DFT results

AuPtTaMg in I-4m2, tetragonal was studied in DFT (r2SCAN), where its D(E) averaged from about 0.4 eV below to about 0.4 eV above EF equals 0.553 states/eV per atom. Cr2Ti5C2N5 in R3m, rhombohedral was studied in DFT (r2SCAN), where its D(E) averaged from about 0.4 eV below to about 0.4 eV above EF equals 0.319 states/eV per atom, its spin polarization around the Fermi energy equals 1.64 % and its maximum local spin moment equals 2.520 μB. Ti4C3S in P63/mmc was studied in r2SCAN+rVV10, where its D(E) averaged from about 0.4 eV below to about 0.4 eV above EF equals 0.270 states/eV per atom. Within DFT-LDA, InZr3B in Pm-3m, cubic is found to have a D(E) averaged from about 0.4 eV below to about 0.4 eV above EF of 0.598 states/eV per atom. Within DFT (PBEsol), P substituting for B (site 1 of 3) in YB4 in P4/mbm (1 in 32) is found to have a D(E) averaged from about 0.4 eV below to about 0.4 eV above EF of 0.129 states/eV per atom. Within DFT-LDA, MoTaN2 in Pmm2, orthorhombic (Pmm2 order with 50% unlike pairs) is found to have a D(E) averaged from about 0.4 eV below to about 0.4 eV above EF of 0.392 states/eV per atom. IrTi2WO8 in Cmm2, orthorhombic (-1.5% uniaxial strain along [001]) was studied in MGGAC, where its D(E) averaged from about 0.4 eV below to about 0.4 eV above EF equals 0.185 states/eV per atom. Within hybrid DFT (HSE06), a neutral Ti-on-Hf antisite in HfZrTi3N5 in I4mm (50-atom cell) is found to have a D(E) averaged from about 0.4 eV below to about 0.4 eV above EF of 0.336 states/eV per atom. Within r2SCAN+SOC, the Na_{Hf} defect in Ta3HfC2 in P-3m1, trigonal (25% Na) is found to have a D(E) averaged from about 0.4 eV below to about 0.4 eV above EF of 0.494 states/eV per atom. In2AgMnSeS3 in Cm, monoclinic was studied in DFT (PBEsol), where its D(E) averaged from about 0.4 eV below to about 0.4 eV above EF equals 0.306 states/eV per atom, its spin polarization around the Fermi energy equals -55.60 %, its maximum local spin moment equals 3.749 μB and its ΔE_mix vs. I-42m MnAgIn2Se4 and I-42m MnAgIn2S4 equals 1.091 meV atom⁻¹. Within r2SCAN+D3(BJ)-ATM, the Sc_{i}^{0} defect in Sc6Mg2N in Fm-3m, cubic (36-atom cell) is found to have a D(E) averaged from about 0.4 eV below to about 0.4 eV above EF of 1.000 states/eV per atom. Within DFT (PBEsol), VMoNb2S8 in Pmm2, orthorhombic is found to have a D(E) averaged from about 0.4 eV below to about 0.4 eV above EF of 0.525 states/eV per atom, a spin polarization around the Fermi energy of -6.45 % and a maximum local spin moment of 1.068 μB. Ta2Ru2C3 in P-1, triclinic was studied in r2SCAN+SOC, where its D(E) averaged from about 0.4 eV below to about 0.4 eV above EF equals 0.371 states/eV per atom. Within MS1, the Au_{Rh} defect (next to 5 Rh and 7 Ru) in Rh7Ru5 in P2/m, monoclinic (1 in 14) is found to have a D(E) averaged from about 0.4 eV below to about 0.4 eV above EF of 0.989 states/eV per atom. Within vdW-DF2, MnCr3Se8 in R-3m, rhombohedral (-1.5% biaxial strain in the (0001) plane) is found to have a D(E) averaged from about 0.4 eV below to about 0.4 eV above EF of 0.517 states/eV per atom, a spin polarization around the Fermi energy of 65.17 % and a maximum local spin moment of 2.929 μB. Within DFT-LDA, CrW4NbTiTa in R-3m, rhombohedral (R-3m order with 0% unlike pairs) is found to have a D(E) averaged from about 0.4 eV below to about 0.4 eV above EF of 0.835 states/eV per atom. Within BEEF-vdW, IrCo11 in P-62m is found to have a D(E) averaged from about 0.4 eV below to about 0.4 eV above EF of 1.066 states/eV per atom, a spin polarization around the Fermi energy of -52.25 % and a maximum local spin moment of 1.715 μB. The Ca_{Ir} defect in iridium oxide in P42/mnm, tetragonal (1 in 8) was studied in HISS+SOC, where its D(E) averaged from about 0.4 eV below to about 0.4 eV above EF equals 0.235 states/eV per atom. Within SCAN, FeB-type hafnium monosilicide is found to have a D(E) averaged from about 0.4 eV below to about 0.4 eV above EF of 0.258 states/eV per atom. Within vdW-DF-cx, AuVTi2 in P42/mmc, tetragonal is found to have a D(E) averaged from about 0.4 eV below to about 0.4 eV above EF of 1.038 states/eV per atom. Ga2Ru2LaB in P4/mmm, tetragonal was studied in TM, where its D(E) averaged from about 0.4 eV below to about 0.4 eV above EF equals 0.356 states/eV per atom. Zn substituting for In (next to 4 Ag and 8 Ti) in Ti4AgIn3 in Fmmm (1 in 12) was studied in HISS, where its D(E) averaged from about 0.4 eV below to about 0.4 eV above EF equals 0.627 states/eV per atom. MnTa2Se4 in C2/m, monoclinic (spins parallel) was studied in v2-sregTM, where its D(E) averaged from about 0.4 eV below to about 0.4 eV above EF equals 0.371 states/eV per atom, its spin polarization around the Fermi energy equals 13.11 % and its maximum local spin moment equals 4.043 μB. Within DFT (PBEsol), Sn3Fe2Si in I4mm, tetragonal is found to have a D(E) averaged from about 0.4 eV below to about 0.4 eV above EF of 0.658 states/eV per atom, a spin polarization around the Fermi energy of 19.95 %, a shear modulus (VRH average) of 41.38 GPa, a VRH-averaged elastic modulus E of 110.1 GPa, a maximum zone-centre phonon frequency ω_max of the modelled cell of 305.2 cm⁻¹ and a maximum local spin moment of 0.350 μB.